Computed values

GGA-PBEsol run on tetragonal Hf₂N (dihafnium nitride) in P4₂/mnm finished: unit cell volume = 90.08 Å³, number of formula units Z = 2
r²SCAN run on BiTiGeO6 in P-31c finished: cell volume (Z = 2) = 209.3 Å³
AM05 run on MgZn2Se3 in P31m finished: unit-cell volume (12 atoms) = 286.2 Å³
HSEsol run on orthorhombic CuGaSTe in I2₁2₁2₁ finished: unit cell volume = 356.0 Å³, number of formula units Z = 4
SCAN run on cubic OSSn in P2₁3 finished: volume of the conventional unit cell (Z = 4) = 187.8 Å³
SevenNet-0 (machine-learned potential) run on monoclinic GeHf₂O₈Sn in P2/m finished: unit cell volume (12 atoms) = 143.1 Å³
GGA-PBEsol run on B3 silver(I) bromide finished: unit cell volume = 231.2 Å³, number of formula units Z = 4
CHGNet 0.3.0 (machine-learned potential) run on tetragonal Eu₂STe in P4/mmm finished: unit cell volume = 123.6 Å³, number of formula units Z = 1
LDA run on chalcopyrite As₂BeSn in I4̄2d finished: unit cell volume = 341.4 Å³, number of atoms in the cell = 16
GGA-PBEsol run on Cs2HgSnTe4 in I-42m finished: volume of the unit cell (16 atoms) = 609.1 Å³
PET-OMat-S (machine-learned potential) run on orthorhombic AlInN₄Sc₂ in Cmmm finished: unit-cell volume = 178.7 Å³, number of formula units Z = 2
MACE-MPA-0 (machine-learned potential) run on monoclinic Hg₂MgSTe₃Zn in Pm finished: conventional cell volume (8 atoms) = 255.7 Å³
r²SCAN run on YNi2Cu4 in I4/mmm finished: cell volume = 186.2 Å³, number of atoms in the cell = 14
r²SCAN run on hexagonal perovskite rubidium nickel chloride finished: unit-cell volume = 247.4 Å³, number of atoms in the cell = 10
vdW-DF3-opt2 run on hexagonal AsKSn in P6₃mc finished: volume of the unit cell = 187.8 Å³, number of atoms in the cell = 6
r2SCAN+U run on Mg3NiV4P16O48 in P2 finished: unit-cell volume (72 atoms) = 867.6 Å³
r2SCAN+U+rVV10 run on monoclinic MoO₅Si in P2/c finished: unit cell volume = 331.2 Å³, number of formula units Z = 4, volume per atom = 11.83 Å³
r²SCAN run on tetragonal Na₄OPd₂ in P4/nmm finished: volume of the unit cell = 225.5 Å³, number of formula units Z = 2
r²SCAN run on defect chalcopyrite zinc thiogallate in I4̄ finished: cell volume V (14 atoms) = 293.3 Å³
r²SCAN run on Li5Ge in P-3m1 finished: unit cell volume = 95.58 Å³, number of atoms in the cell = 6
r²SCAN run on monoclinic Nb₂O₅ (niobia) in C2 finished: unit cell volume = 1583 Å³, number of atoms in the cell = 112
PET-OMat-S (machine-learned potential) run on Cs2RbIrO6 in Fm-3m finished: cell volume V (Z = 4) = 820.6 Å³, volume per atom = 20.52 Å³
r²SCAN run on tetragonal Mn₄Nb₅V in P4/mmm finished: cell volume V = 145.4 Å³, number of atoms in the cell = 10
r²SCAN run on NiAs-type scandium monotelluride finished: unit cell volume = 102.8 Å³, number of atoms in the cell = 4
GGA-PBEsol run on monoclinic gallium sesquisulfide in Cc finished: cell volume V = 431.3 Å³, number of formula units Z = 4, volume per atom = 21.56 Å³
PET-OMat-S (machine-learned potential) run on rhombohedral Al₂O₃ (aluminium oxide) in R3̄ finished: conventional cell volume (hexagonal axes, 30 atoms) = 276.5 Å³
MEAM (force field) run on orthorhombic CoFe₂ in Fmmm finished: conventional cell volume = 138.1 Å³, number of formula units Z = 4, volume per atom = 11.50 Å³
MACE-MPA-0 (machine-learned potential) run on tetragonal Al₃Pd₃Sc₂ in P4̄m2 finished: unit cell volume = 132.8 Å³, number of formula units Z = 1, volume per atom = 16.60 Å³
r2SCAN+U run on cubic Ag₂W₂O₇ (silver ditungstate) in Fd3̄m finished: unit cell volume = 1100 Å³, number of atoms in the cell = 88
r²SCAN run on hexagonal CTeY₂ in P6₃/mmc finished: cell volume V (Z = 2) = 179.6 Å³
PET-MAD-S 1.6 (machine-learned potential) run on cubic GeSn in F4̄3m finished: volume of the unit cell (8 atoms) = 232.7 Å³
r²SCAN run on orthorhombic BBe₄PS₄ in Pmn2₁ finished: unit-cell volume = 277.2 Å³, number of formula units Z = 2, volume per atom = 13.86 Å³